{"formula": "ScAgSe2", "sg": "P-3m1", "case": "Ag antisite on the Sc site", "xc": "r2SCAN with HSE06 band edges", "remark": "further charges may be stable", "transition level (0/2−) above Ev [eV]": 0.19, "transition level (0/2−) below Ec [eV]": 1.33}